Simulation summary

Compound, Symmetry, Theory, Result
rhombohedral Co4GeSi3, R3, DFT (r2SCAN), conventional cell volume (hexagonal axes) 261.4 Å³; number of formula units Z 3
trigonal ordered Sn0.25Si0.25Ge0.5, P3m1, DFT (PBE), conventional cell volume (4 atoms) 103.1 Å³; volume per atom 25.77 Å³
rhombohedral Ag6Cu, R-3, DFT (PBEsol), conventional cell volume (hexagonal axes) 335.3 Å³; number of atoms in the cell 21
monoclinic TaNb2Cu2Al7, Cm, DFT (r2SCAN), conventional cell volume 367.8 Å³; number of atoms in the cell 24
monoclinic ordered Hf0.25Zr0.75S2, C2/c, DFT (PBEsol), conventional cell volume 965.5 Å³; number of atoms in the cell 48
monoclinic Ge7Sn, Cm, GFN1-xTB (tight binding), conventional cell volume 402.8 Å³; number of formula units Z 2; volume per atom 25.17 Å³
tetragonal Ti2Ni3Bi3, P4/mmm, r²SCAN+rVV10, conventional cell volume 158.6 Å³; number of formula units Z 1
Co6FeNi7, P4/mmm, PET-OMat-S (machine-learned potential), conventional cell volume (Z = 1) 154.8 Å³
monoclinic W4Mo3, C2/m, MACE-MPA-0 (machine-learned potential), conventional cell volume (Z = 2) 222.3 Å³
tetragonal SrCaTi2N4, P4mm, DFT (r2SCAN), conventional cell volume 112.3 Å³; number of atoms in the cell 8
trigonal In2GaP2As, P3m1, PET-MAD-S 1.6 (machine-learned potential), conventional cell volume (6 atoms) 148.4 Å³
orthorhombic WCr3, Cmcm, DFT (r2SCAN), conventional cell volume (Z = 4) 213.8 Å³
tetragonal ZrV2O4, P4_122, r²SCAN+U, conventional cell volume 325.4 Å³; number of formula units Z 4
rhombohedral Li4Sm3TbTe8, R-3m, r²SCAN+rVV10, "conventional cell volume (hexagonal axes, Z = 3) 1400 Å³; volume per atom 29.17 Å³"
tetragonal CaNi2Zn2, I4/mmm, DFT (PBEsol), conventional cell volume 158.7 Å³; number of atoms in the cell 10
trigonal TaW3S7Se, P3m1, GFN1-xTB (tight binding), conventional cell volume (Z = 1) 206.4 Å³; volume per atom 17.20 Å³
orthorhombic Al3P2As, Imm2, DFT (PBEsol), conventional cell volume 254.9 Å³; number of formula units Z 2; volume per atom 21.24 Å³
defect chalcopyrite HgGa2Se4, -, rev-vdW-DF2, conventional cell volume (Z = 2) 364.7 Å³; volume per atom 26.05 Å³
LaLuAl2O6, R32, DFT (PBEsol), conventional cell volume (hexagonal axes) 313.9 Å³; number of formula units Z 3
tetragonal La2PdCu, P4/mmm, AM05, conventional cell volume 93.71 Å³; number of formula units Z 1
fergusonite LuNbO4, -, PET-MAD-S 1.6 (machine-learned potential), conventional cell volume 283.2 Å³; number of formula units Z 4
RbMnBiTe, I4/mmm, DFT (r2SCAN), conventional cell volume 556.6 Å³; number of formula units Z 4; volume per atom 34.79 Å³
rhombohedral Ti3Au3C2, R-3m, DFT (r2SCAN), conventional cell volume (hexagonal axes) 335.8 Å³; number of formula units Z 3
chalcopyrite CuAlTe2, -, HSE06+D3, conventional cell volume (Z = 4) 420.6 Å³